Calculated properties

With r²SCAN, we obtain for GaHfTe (space group P4/nmm) an ε2^inter(3 eV) of 16 and an ε2^inter(5 eV) of 12.
With r2SCAN+rVV10, we obtain for W (110) [Im-3m] on a cubic TiW (110) [bcc (110)] substrate an ideal work of separation (W_sep) of 6.94 J/m2, a shortest interatomic distance across the interface of 2.72 Å and a contact potential difference Φ(W) − Φ(TiW) of 0.313 eV.